DFT results

At the r2SCAN level, RhLaBa3O6 (R-3c) (at 600 K) shows a phonon frequency at 50% of cumulative κ_lat (grain size 100 nm) of 66 cm⁻¹ and a phonon frequency at 90% of cumulative κ_lat (grain size 100 nm) of 206 cm⁻¹.
At the r²SCAN+rVV10 level, Ca6TeSe5 (C2/m) (at 600 K) shows a phonon frequency at 50% of cumulative κ_lat (grain size 100 nm) of 72 cm⁻¹ and a phonon frequency at 90% of cumulative κ_lat (grain size 100 nm) of 129 cm⁻¹.
According to r²SCAN+rVV10, AlGaSrSe4 (P4/nbm) (at 300 K) has a phonon frequency at 50% of cumulative κ_lat (grain size 100 nm) of 56 cm⁻¹ and a phonon frequency at 90% of cumulative κ_lat (grain size 100 nm) of 147 cm⁻¹.
At the r²SCAN+rVV10 level, Tl3PS4 (Pnma) (at 300 K) shows a phonon frequency at 50% of cumulative κ_lat (grain size 100 nm) of 21 cm⁻¹ and a phonon frequency at 90% of cumulative κ_lat (grain size 100 nm) of 118 cm⁻¹.
At the r2SCAN level, BaAl(BO3)F2 (BABF) (P-62c) (at 300 K) shows a phonon frequency at 50% of cumulative κ_lat (grain size 100 nm) of 80 cm⁻¹ and a phonon frequency at 90% of cumulative κ_lat (grain size 100 nm) of 404 cm⁻¹.
According to r2SCAN, La2InSbO7 (Imma) (at 300 K) has a phonon frequency at 50% of cumulative κ_lat (grain size 100 nm) of 76 cm⁻¹ and a phonon frequency at 90% of cumulative κ_lat (grain size 100 nm) of 240 cm⁻¹.
At the r2SCAN level, Rb2CdSe2O6 (R-3m) (at 300 K) shows a phonon frequency at 50% of cumulative κ_lat (grain size 100 nm) of 52 cm⁻¹ and a phonon frequency at 90% of cumulative κ_lat (grain size 100 nm) of 204 cm⁻¹.
According to r2SCAN, Cr5ZnSe8 (F-43m) (at 600 K) has a phonon frequency at 50% of cumulative κ_lat (grain size 100 nm) of 50 cm⁻¹ and a phonon frequency at 90% of cumulative κ_lat (grain size 100 nm) of 119 cm⁻¹.
At the r2SCAN level, CuSeO4 (copper selenate) (Pnma) (at 600 K) shows a phonon frequency at 50% of cumulative κ_lat (grain size 100 nm) of 62 cm⁻¹ and a phonon frequency at 90% of cumulative κ_lat (grain size 100 nm) of 261 cm⁻¹.
According to r²SCAN+rVV10, Bi2Ca2Ba (P-3m1) (at 300 K) has a phonon frequency at 50% of cumulative κ_lat (grain size 100 nm) of 44 cm⁻¹ and a phonon frequency at 90% of cumulative κ_lat (grain size 100 nm) of 69 cm⁻¹.
According to r2SCAN, Cu3CaO4 (Pm-3n) (at 600 K) has a phonon frequency at 50% of cumulative κ_lat (grain size 100 nm) of 115 cm⁻¹ and a phonon frequency at 90% of cumulative κ_lat (grain size 100 nm) of 307 cm⁻¹.
At the r²SCAN+rVV10 level, MgCdSe2 (P-4m2) (at 300 K) shows a phonon frequency at 50% of cumulative κ_lat (grain size 100 nm) of 48 cm⁻¹ and a phonon frequency at 90% of cumulative κ_lat (grain size 100 nm) of 107 cm⁻¹.
At the r²SCAN+rVV10 level, SiSe2 (I-42d) (at 600 K) shows a phonon frequency at 50% of cumulative κ_lat (grain size 100 nm) of 57 cm⁻¹ and a phonon frequency at 90% of cumulative κ_lat (grain size 100 nm) of 163 cm⁻¹.
According to r2SCAN, BaB4Se7 (Pmn2_1) (at 600 K) has a phonon frequency at 50% of cumulative κ_lat (grain size 100 nm) of 70 cm⁻¹ and a phonon frequency at 90% of cumulative κ_lat (grain size 100 nm) of 194 cm⁻¹.
At the r²SCAN+rVV10 level, Na3Sr3GaP4 (P63mc) (at 600 K) shows a phonon frequency at 50% of cumulative κ_lat (grain size 100 nm) of 42 cm⁻¹ and a phonon frequency at 90% of cumulative κ_lat (grain size 100 nm) of 135 cm⁻¹.
At the r2SCAN level, BaN3Cl (P2_1/m) (at 300 K) shows a phonon frequency at 50% of cumulative κ_lat (grain size 100 nm) of 54 cm⁻¹.
At the r²SCAN+rVV10 level, 2H-lanthanum dibromide (P6_3/mmc) (at 600 K) shows a phonon frequency at 50% of cumulative κ_lat (grain size 100 nm) of 47 cm⁻¹ and a phonon frequency at 90% of cumulative κ_lat (grain size 100 nm) of 92 cm⁻¹.
According to r²SCAN+rVV10, InSbTe3 (R3m) (at 300 K) has a phonon frequency at 50% of cumulative κ_lat (grain size 100 nm) of 33 cm⁻¹ and a phonon frequency at 90% of cumulative κ_lat (grain size 100 nm) of 85 cm⁻¹.
At the r2SCAN level, Ga2SrB2O7 (Cmcm) (at 300 K) shows a phonon frequency at 90% of cumulative κ_lat (grain size 100 nm) of 326 cm⁻¹.
At the r²SCAN+rVV10 level, KSb2 (C2/m) (at 300 K) shows a phonon frequency at 50% of cumulative κ_lat (grain size 100 nm) of 40 cm⁻¹ and a phonon frequency at 90% of cumulative κ_lat (grain size 100 nm) of 94 cm⁻¹.
According to r²SCAN+rVV10, CrPSe4 (C2/m) (at 600 K) has a phonon frequency at 50% of cumulative κ_lat (grain size 100 nm) of 40 cm⁻¹ and a phonon frequency at 90% of cumulative κ_lat (grain size 100 nm) of 112 cm⁻¹.
At the r2SCAN level, LiYF4 (I41/a) (at 300 K) shows a phonon frequency at 50% of cumulative κ_lat (grain size 100 nm) of 76 cm⁻¹ and a phonon frequency at 90% of cumulative κ_lat (grain size 100 nm) of 266 cm⁻¹.
According to r²SCAN+rVV10, BiCdSe2Br (Pnma) (at 300 K) has a phonon frequency at 50% of cumulative κ_lat (grain size 100 nm) of 30 cm⁻¹ and a phonon frequency at 90% of cumulative κ_lat (grain size 100 nm) of 109 cm⁻¹.
At the r²SCAN+U level, suzukiite (VBaSi2O7) (at 300 K) shows a phonon frequency at 50% of cumulative κ_lat (grain size 100 nm) of 96 cm⁻¹ and a phonon frequency at 90% of cumulative κ_lat (grain size 100 nm) of 391 cm⁻¹.